First-principles data

1. Al1 In5 O4 in No. 2: r2SCAN conventional cell volume 332.0 Å³, number of formula units Z 2